Calculated properties

Task: estimate the r2SCAN meta-GGA result for YGaSi (Imma).
Answer: energy above hull 27 meV/atom, cohesive energy 4.58 eV/atom, states at Fermi level 0.22 per eV per atom, unenhanced Sommerfeld coefficient 1.59 mJ/(mol K²) and density 5.24 g/cm³

Task: estimate the r2SCAN meta-GGA result for Ca2Rh3PtSi4 (P-4m2).
Answer: energy above hull 89 meV/atom, cohesive energy 5.44 eV/atom, states at Fermi level 0.56 per eV per atom, unenhanced Sommerfeld coefficient 13.2 mJ/(mol K²), density 6.91 g/cm³ and formation energy with spin-orbit coupling -0.948 eV/atom

Q: What does r2SCAN meta-GGA give for HfCoSn (F-43m)?
A: The energy above hull is 38 meV/atom, the cohesive energy is 5.14 eV/atom, the states at Fermi level is 1.24 per eV per atom, the unenhanced Sommerfeld coefficient is 8.79 mJ/(mol K²), the density is 10.38 g/cm³ and the formation energy with spin-orbit coupling is -0.354 eV/atom.

Task: estimate the r2SCAN meta-GGA result for IrPtB (P21/m).
Answer: energy above hull 77 meV/atom, cohesive energy 6.54 eV/atom, states at Fermi level 0.40 per eV per atom, unenhanced Sommerfeld coefficient 2.85 mJ/(mol K²), density 17.29 g/cm³ and formation energy with spin-orbit coupling -0.186 eV/atom

Task: estimate the r2SCAN meta-GGA result for TaCoRuIn (F-43m).
Answer: energy above hull 58 meV/atom, cohesive energy 5.57 eV/atom, states at Fermi level 0.37 per eV per atom, unenhanced Sommerfeld coefficient 3.52 mJ/(mol K²), density 12.36 g/cm³ and formation energy with spin-orbit coupling -0.233 eV/atom

Q: What does r2SCAN meta-GGA give for YMoON2 (P1)?
A: The energy above hull is 100 meV/atom, the cohesive energy is 6.17 eV/atom, the states at Fermi level is 0.25 per eV per atom, the unenhanced Sommerfeld coefficient is 2.95 mJ/(mol K²) and the density is 6.38 g/cm³.

Q: What does r2SCAN meta-GGA give for ScZr2Ir3 (P4/mmm)?
A: The energy above hull is 76 meV/atom, the cohesive energy is 7.08 eV/atom, the states at Fermi level is 0.60 per eV per atom, the unenhanced Sommerfeld coefficient is 8.46 mJ/(mol K²), the density is 12.73 g/cm³ and the formation energy with spin-orbit coupling is -0.932 eV/atom.

Task: estimate the r2SCAN+rVV10 result for Ba2Ni (C2/m).
Answer: energy above hull 39 meV/atom, cohesive energy 3.08 eV/atom, states at Fermi level 0.80 per eV per atom, unenhanced Sommerfeld coefficient 5.64 mJ/(mol K²) and density 4.25 g/cm³

Q: What does r2SCAN meta-GGA give for ZrNi4P2 (P42/mnm)?
A: The energy above hull is 0.0 meV/atom, the cohesive energy is 5.29 eV/atom, the states at Fermi level is 0.82 per eV per atom, the unenhanced Sommerfeld coefficient is 13.58 mJ/(mol K²) and the density is 7.64 g/cm³.

Q: What does r2SCAN meta-GGA give for Ba3Pt2In9 (Immm)?
A: The energy above hull is 92 meV/atom, the cohesive energy is 3.36 eV/atom, the states at Fermi level is 0.49 per eV per atom, the unenhanced Sommerfeld coefficient is 16.2 mJ/(mol K²), the density is 7.89 g/cm³ and the formation energy with spin-orbit coupling is -0.566 eV/atom.

Task: estimate the r2SCAN meta-GGA result for YPdAl4 (Cmcm).
Answer: energy above hull 42 meV/atom, cohesive energy 4.40 eV/atom, states at Fermi level 0.31 per eV per atom, unenhanced Sommerfeld coefficient 4.38 mJ/(mol K²) and density 4.60 g/cm³

Q: What does r2SCAN meta-GGA give for HfRu2IrB (P4/mmm)?
A: The energy above hull is 4 meV/atom, the cohesive energy is 7.11 eV/atom, the states at Fermi level is 0.26 per eV per atom, the unenhanced Sommerfeld coefficient is 3.10 mJ/(mol K²), the density is 14.09 g/cm³ and the formation energy with spin-orbit coupling is -0.648 eV/atom.